Computed values

When the (0001) surface plane of WSrBa₂O₆ (#148) (terminated by half a layer of Sr, with Ba beneath) is calculated with r²SCAN, the outer atoms move out from slab middle (Sr) is -0.16 Å.
We ran r²SCAN on SnZn₂Mg₆ (#71) and found that its permittivity at 633 nm (ε1) is -24 and its permittivity at 633 nm (ε2) is 22.
When RbLi2BiBr3Cl3 (P1) (+0.5% biaxial strain in the (100) plane) is calculated with evGW0@r2SCAN, the theoretical band gap is 5.98 eV.
We ran r²SCAN on ordered Y₃AsTe₀.₅S₁.₅ (#12) and found that its band centre from the Fermi level (filled shells, Te 5s) is -12.85 eV, its electrons per atom (filled shells, Te 5p) is 4.5, its band centre from the Fermi level (filled shells, Te 5p) is -4.40 eV, its electrons per atom (filled shells, S 3p) is 4.7 and its band centre from the Fermi level (filled shells, S 3p) is -5.45 eV.
When In₅AlN₅As (#187) is calculated with r2SCAN+rVV10, the density of states within about 0.4 eV of the Fermi level is 0.132 states/eV per atom.
We ran r2SCAN with spin–orbit coupling on K₂B₂S₇ (#15) and found that its r2SCAN gap with the coupling is 2.89 eV.
When Rh vacancy (v_Rh) diffusion in rhodium metal (path: the easiest) is calculated with r2SCAN on a learned potential's paths, the migration barrier is 1.92 eV.
When AgLaSrTe₃ (#63) is calculated with r2SCAN+rVV10 (remark: elastically unstable), the elastic constant (C11) is 77.5 GPa, the elastic constant (C12) is 28.8 GPa, the elastic constant (C13) is 18.8 GPa, the elastic constant (C22) is 57.2 GPa, the elastic constant (C23) is 25.2 GPa and the elastic constant (C33) is 63.6 GPa.
When strontium tantalum oxynitride (#20) is calculated with r²SCAN, the gap slope with pressure is 14.3 meV/GPa, the theoretical gap slope with log volume is -2.67 eV, the theoretical least direct gap slope with log volume is -4.11 eV and the hydrostatic bulk modulus is 187 GPa.
We ran LDA on a Ge substitutional on Ga (5-fold site) in Al₄Ga₃CuCa₂ (#21) (1/9 substitution) and found that its density of states within about 0.4 eV of the Fermi level is 0.287 states/eV per atom.
When Ga₃CoY (#221) is calculated with r²SCAN, the electrons per atom (filled shells, Y 4d) is 2.4, the band centre from the Fermi level (filled shells, Y 4d) is -2.87 eV, the electrons per atom (filled shells, Co 3d) is 7.9, the band centre from the Fermi level (filled shells, Co 3d) is -1.98 eV, the electrons per atom (filled shells, Ga 4s) is 1.1 and the band centre from the Fermi level (filled shells, Ga 4s) is -6.79 eV.
We ran r2SCAN+rVV10 on amorphous Nb₂₂.₁Bi₉O₆₈.₈ (remark: a learned potential made the glass) and found that its mean Born charge (Bi) is 4.56 e, its mean Born charge (Nb) is 5.96 e and its mean Born charge (O) is -2.52 e.